Computed values

1. HoNi2P2 (space group I4/mmm): r2SCAN meta-GGA convex hull distance ΔE_hull 0.0 meV per atom, density of states at the Fermi level 0.29 per eV per atom, γ_bare 3.45 mJ/(mol K²), volumetric mass density 8.32 g/cm^3
2. Pr5Ni19 (space group R-3m): r2SCAN meta-GGA convex hull distance ΔE_hull 0.0 meV per atom, density of states at the Fermi level 0.70 per eV per atom, γ_bare 39.6 mJ/(mol K²), volumetric mass density 8.74 g/cm^3, net moment of the non-4f electrons 5.05 μB per formula unit
3. TlRa2SbO6 (space group Fm-3m): r2SCAN meta-GGA convex hull distance ΔE_hull 0.0 meV per atom, crystal binding energy relative to isolated atoms 4.50 eV per atom, density of states at the Fermi level 0.016 per eV per atom, γ_bare 0.4 mJ/(mol K²), volumetric mass density 9.39 g/cm^3, formation energy E_f calculated with spin–orbit coupling (SOC) -2.022 eV per atom
4. Nb3SeS3 (space group P63/m): r2SCAN+rVV10, quasi-harmonic to first order, at constant pressure, with the electrons' part, if any heat capacity at constant pressure at 300 K (r2SCAN) 158.9 J/(mol K)
5. CaZn2BiSb (space group P3m1): r2SCAN+rVV10 convex hull distance ΔE_hull 42 meV per atom, crystal binding energy relative to isolated atoms 2.64 eV per atom, density of states at the Fermi level 0.02 per eV per atom, γ_bare 0.30 mJ/(mol K²), volumetric mass density 6.41 g/cm^3, formation energy E_f calculated with spin–orbit coupling (SOC) -0.439 eV per atom
6. ZrTi2Ru3 (space group P4/mmm): r2SCAN meta-GGA convex hull distance ΔE_hull 38 meV per atom, crystal binding energy relative to isolated atoms 6.42 eV per atom, density of states at the Fermi level 0.24 per eV per atom, γ_bare 3.36 mJ/(mol K²), volumetric mass density 8.82 g/cm^3
7. Ba3In2(PO4)4 (space group P21/c): r2SCAN meta-GGA molar heat capacity at constant volume at 50 K 98 J/(mol K), molar heat capacity at constant volume at 100 K 212 J/(mol K), molar heat capacity at constant volume at 200 K 348 J/(mol K), molar heat capacity at constant volume at 298 K 430 J/(mol K), molar heat capacity at constant volume at 600 K 548 J/(mol K), molar heat capacity at constant volume at 1000 K 592 J/(mol K)
8. Sm3Sb5O12 (space group I-43m): r2SCAN meta-GGA vibrational contribution to the entropy at 50 K 46 J/(mol K), vibrational contribution to the entropy at 100 K 146 J/(mol K), vibrational contribution to the entropy at 200 K 334 J/(mol K), vibrational contribution to the entropy at 298 K 484 J/(mol K), vibrational contribution to the entropy at 600 K 794 J/(mol K), vibrational contribution to the entropy at 1000 K 1038 J/(mol K)
9. NaCu2O2 (space group Pnma): r2SCAN meta-GGA molar heat capacity at constant volume at 50 K 20.0 J/(mol K), molar heat capacity at constant volume at 100 K 50.0 J/(mol K), molar heat capacity at constant volume at 200 K 86.0 J/(mol K), molar heat capacity at constant volume at 298 K 103.0 J/(mol K), molar heat capacity at constant volume at 600 K 118.5 J/(mol K), molar heat capacity at constant volume at 1000 K 122.5 J/(mol K)
10. ZrTi4Cu (space group P4/mmm): r2SCAN meta-GGA convex hull distance ΔE_hull 57 meV per atom, crystal binding energy relative to isolated atoms 4.72 eV per atom, density of states at the Fermi level 0.87 per eV per atom, γ_bare 12.30 mJ/(mol K²), volumetric mass density 5.56 g/cm^3
11. Sr2Ag4SbAs3 (space group P-4m2): r2SCAN meta-GGA convex hull distance ΔE_hull 62 meV per atom, crystal binding energy relative to isolated atoms 3.12 eV per atom, density of states at the Fermi level 0.25 per eV per atom, γ_bare 5.8 mJ/(mol K²), volumetric mass density 6.82 g/cm^3, formation energy E_f calculated with spin–orbit coupling (SOC) -0.500 eV per atom
12. Sr2NiO3Cl (space group P4/nmm), (100) surface plane, film 7.6 angstroms in thickness: PBEsol+DMFT electronic specific heat coefficient 45.325 mJ/(mol K²)